{"formula": "Sc20Si12C", "sg": "P2/m", "xc": "r2SCAN", "EFG tensor eigenvalue Vzz for C [×10²¹ V/m²]": 0.05, "η of the EFG at C": 0.66}
{"formula": "CuC10N2H6I4Cl2", "sg": "P-1", "xc": "r²SCAN+rVV10", "EFG tensor eigenvalue Vzz for Cu [×10²¹ V/m²]": -4.14, "η of the EFG at Cu": 0.06, "magnitude of CQ(Cu) [MHz]": 22.0, "highest nuclear quadrupole resonance frequency of copper [MHz]": 11.0, "EFG tensor eigenvalue Vzz for N [×10²¹ V/m²]": -5.16, "η of the EFG at N": 0.20}
{"formula": "Sr4LaAg5", "sg": "#123", "xc": "r2SCAN", "EFG tensor eigenvalue Vzz for La [×10²¹ V/m²]": 1.04, "η of the EFG at La": 0.00, "magnitude of CQ(La) [MHz]": 5.19, "highest nuclear quadrupole resonance frequency of lanthanum [MHz]": 1.11}
{"formula": "LaAgGa", "sg": "#51", "xc": "r2SCAN", "EFG tensor eigenvalue Vzz for Ga [×10²¹ V/m²]": 1.71, "η of the EFG at Ga": 0.56, "magnitude of CQ(Ga) [MHz]": 7.06, "highest nuclear quadrupole resonance frequency of gallium [MHz]": 3.71}
{"formula": "Mg4GaSn2", "sg": "I4/mmm", "xc": "r2SCAN", "EFG tensor eigenvalue Vzz for Mg [×10²¹ V/m²]": 1.07, "η of the EFG at Mg": 0.55, "magnitude of CQ(Mg) [MHz]": 5.15, "highest nuclear quadrupole resonance frequency of magnesium [MHz]": 1.47, "EFG tensor eigenvalue Vzz for Ga [×10²¹ V/m²]": -10.0, "η of the EFG at Ga": 0.00}
{"formula": "Tl2Co(SO4)2·6H2O", "sg": "P21/c", "xc": "r²SCAN+U", "EFG tensor eigenvalue Vzz for S [×10²¹ V/m²]": -0.75, "η of the EFG at S": 0.59, "magnitude of CQ(S) [MHz]": 1.26, "highest nuclear quadrupole resonance frequency of sulfur [MHz]": 0.668}
{"formula": "Sr2CaO3", "sg": "#164", "xc": "r2SCAN", "EFG tensor eigenvalue Vzz for Sr [×10²¹ V/m²]": -2.22, "η of the EFG at Sr": 0.00, "magnitude of CQ(Sr) [MHz]": 16.4, "highest nuclear quadrupole resonance frequency of strontium [MHz]": 2.73, "EFG tensor eigenvalue Vzz for Ca [×10²¹ V/m²]": 1.42, "η of the EFG at Ca": 0.00}
{"formula": "GdNpPO", "sg": "#26", "xc": "r2SCAN", "EFG tensor eigenvalue Vzz for Gd [×10²¹ V/m²]": 17.8, "η of the EFG at Gd": 0.53, "magnitude of CQ(Gd) [MHz]": 546, "highest nuclear quadrupole resonance frequency of gadolinium [MHz]": 285, "EFG tensor eigenvalue Vzz for P [×10²¹ V/m²]": 0.60, "η of the EFG at P": 0.65}